Task: estimate the DFT-r2SCAN result for BaIr2Sn2 (I4/mmm).
Answer: unit cell volume 240.3 Å³, number of formula units Z 2 and volume per atom 24.03 Å³

Task: estimate the r2SCANh result for GdCdAlTiO₆ (Pc, No. 7).
Answer: unit cell volume 212.6 Å³ and number of formula units Z 2

Q: What does DFT-r2SCAN give for cubic barium tin oxide?
A: The unit cell volume (Z = 1) is 70.73 Å³ and the volume per atom is 14.15 Å³.

Q: What does HSE06+D3(BJ) give for As₄Se₃SCl₄ (Cm, No. 8)?
A: The unit cell volume is 574.7 Å³, the number of formula units Z is 2 and the volume per atom is 23.95 Å³.

Q: What does PBE+SOC give for rock-salt ytterbium monotelluride?
A: The unit cell volume (Z = 4) is 245.9 Å³ and the volume per atom is 30.74 Å³.

Q: What does MACE-MPA-0 (machine-learned potential) give for CsNaCdO₂ (C2/m, No. 12)?
A: The unit cell volume is 414.9 Å³ and the number of formula units Z is 4.

Q: What does DFT-r2SCAN give for Sc₃HfCN₄ (Cmmm, No. 65)?
A: The unit cell volume (36 atoms) is 500.0 Å³.

Task: estimate the r2SCAN+U result for CeMnO₃ perovskite (Pnma, No. 62).
Answer: unit cell volume (Z = 4) 246.4 Å³ and volume per atom 12.32 Å³

Q: What does r2SCAN+rVV10 give for GeSi7 (P-43m)?
A: The unit cell volume is 162.4 Å³ and the number of formula units Z is 1.

Task: estimate the DFT-PBEsol result for MgY2 (P4/mmm).
Answer: unit cell volume 168.7 Å³, number of atoms in the cell 6 and volume per atom 28.11 Å³

Task: estimate the r2SCAN+rVV10 result for Mg₂PbSnTe₄ (Pmm2, No. 25).
Answer: unit cell volume 238.1 Å³ and number of formula units Z 1

Task: estimate the r2SCAN0 result for Na₃LuO₃ (Pm3̄m, No. 221).
Answer: unit cell volume (Z = 1) 95.51 Å³